Calculated properties

Task: estimate the PET-MAD-S 1.6 (machine-learned potential) result for Tl2Na2PBr (space group No. 99).
Answer: cell volume V 177.9 Å³ and number of atoms in the cell 6

Task: estimate the DFT (PBE) result for CdMg3O4 (space group Amm2).
Answer: unit cell volume 226.7 Å³, number of formula units Z 2 and volume per atom 14.17 Å³

Q: What does DFT (LDA) give for β-RbSiH3?
A: The unit cell volume is 158.6 Å³ and the number of formula units Z is 2.

Q: What does SevenNet-0 (machine-learned potential) give for HfZrNb2N4 (space group No. 10)?
A: The volume of the unit cell is 91.82 Å³, the number of formula units Z is 1 and the volume per atom is 11.48 Å³.

Q: What does DFT (r2SCAN) give for Ca4Hf3O10 (space group No. 139)?
A: The cell volume V is 465.7 Å³ and the number of formula units Z is 2.

Task: estimate the r²SCAN+D3(BJ) result for C7H6IN3O4S2 (space group No. 1).
Answer: volume of the conventional unit cell 269.7 Å³, number of formula units Z 1 and volume per atom 11.73 Å³

Task: estimate the SevenNet-0 (machine-learned potential) result for In2S (space group P31m).
Answer: volume of the unit cell (9 atoms) 250.0 Å³

Q: What does HSEsol give for Y2MnZnC (space group P4/mmm) (remark: doubtful)?
A: The unit-cell volume is 96.30 Å³, the number of formula units Z is 1 and the volume per atom is 19.26 Å³.

Q: What does PET-MAD-S 1.6 (machine-learned potential) give for Sc6As3Sb2Bi (space group C2/m)?
A: The conventional cell volume is 554.5 Å³ and the number of formula units Z is 2.

Q: What does DFT (r2SCAN) give for BaNiC2 (space group No. 38)?
A: The unit cell volume (8 atoms) is 126.0 Å³.

Task: estimate the DFT (PBE) result for Sc2InAl2N5 (space group R-3m).
Answer: volume of the conventional unit cell (hexagonal axes) 317.9 Å³, number of atoms in the cell 30 and volume per atom 10.60 Å³

Q: What does r²SCAN+rVV10 give for Fr2HfI6 (space group Fm-3m)?
A: The volume of the conventional unit cell is 1582 Å³ and the number of formula units Z is 4.

Q: What does SG4 give for YPtNi (space group No. 74)?
A: The cell volume V (Z = 4) is 197.9 Å³.

Task: estimate the DFT (PBEsol) result for Ta2TiSi2C5 (space group No. 156).
Answer: unit cell volume (Z = 1) 122.3 Å³ and volume per atom 12.23 Å³

Task: estimate the rev-vdW-DF2 result for Li2In2GeS6 (space group No. 9).
Answer: cell volume (Z = 4) 994.8 Å³

Q: What does PET-OMAD-S (machine-learned potential) give for NiZn7 (space group No. 225)?
A: The cell volume (32 atoms) is 419.4 Å³.